Computed values

1. BaCuOsO5 (C2/c): r2SCAN+U unit cell volume 438.7 Å³, number of formula units Z 4
2. KLiP$_2$O$_6$ (#5): DFT (r2SCAN) unit cell volume 273.8 Å³, number of formula units Z 2, volume per atom 13.69 Å³
3. LiNbO3-type ZnTiO$_3$: DFT-LDA unit cell volume (hexagonal axes) 297.6 Å³, number of atoms in the cell 30
4. Cs2CdZnP2 (P-6m2): DFT (r2SCAN) unit cell volume 184.9 Å³, number of formula units Z 1